Calculated properties

With r²SCAN, we obtain for YAuO2 [R-3m, rhombohedral] a unit cell volume (hexagonal axes) of 198.0 Å³ and a number of formula units Z of 3.
Calculations on V8C7 [Fm-3m, cubic] with r²SCAN+rVV10 yield a volume of the unit cell of 559.2 Å³ and a number of formula units Z of 4.
Calculations on AuCuHgSiS4 [I-4] with PET-MAD-S 1.6 (machine-learned potential) yield a volume of the conventional unit cell of 328.1 Å³ and a number of formula units Z of 2.
With r²SCAN, we obtain for LiCu3Ga2 [P-3m1, trigonal] a unit cell volume (6 atoms) of 76.26 Å³ and a volume per atom of 12.71 Å³.
With GGA-PBEsol, we obtain for HfRuGe [P-6m2, hexagonal] a conventional cell volume of 48.70 Å³, a number of formula units Z of 1 and a volume per atom of 16.23 Å³.
With r²SCAN+D3(BJ), we obtain for MgZnSi2P4 [I-4] a volume of the unit cell of 313.9 Å³ and a number of formula units Z of 2.
With r²SCAN, we obtain for Mg3Pt6CoNi2 [C2/m, monoclinic] a unit-cell volume of 340.5 Å³, a number of atoms in the cell of 24 and a volume per atom of 14.19 Å³.
With r²SCAN, we obtain for Pb2NCl [R-3m] a volume of the conventional unit cell (hexagonal axes) of 271.3 Å³ and a number of formula units Z of 3.
With PBEsol+D3(BJ), we obtain for Be2CuGaSe4 [I-42m] a unit cell volume of 298.8 Å³ and a number of formula units Z of 2.
With r²SCAN, we obtain for HfIrRhSn [I-4m2, tetragonal] a unit cell volume of 134.3 Å³ and a number of formula units Z of 2.
Calculations on CH4N2Te [Pnma, orthorhombic] with rVV10 yield a cell volume of 438.5 Å³ and a number of atoms in the cell of 32.
Calculations on Na4FeO3 [Pmmn, orthorhombic] with r²SCAN yield a unit cell volume of 263.8 Å³ and a number of formula units Z of 2.